DFT-r2SCAN gives hexagonal Y2Sc6Zr intermetallic (space group P6/mmm) a ⟨μ_spin(Sc)⟩ including induced moments of 0.37 μB.

r2SCAN+rVV10 gives triclinic Ge2S5 (space group P-1) a ΔE_hull of 60 meV/atom, an atomisation energy per atom of 3.64 eV/atom and a ρ of 2.91 g cm⁻³.

OFR2 gives LaPtBiO6 (space group P312) a conduction-band effective mass of 0.91 mₑ.

DFT-r2SCAN gives tetragonal CaZrV2O8 (calcium zirconium vanadium oxide) (space group I-4m2) (for T = 300 K) a phonon frequency at which cumulative κ_lat reaches 50% of the total of 87 1/cm and a phonon frequency at which cumulative κ_lat reaches 90% of the total of 254 1/cm.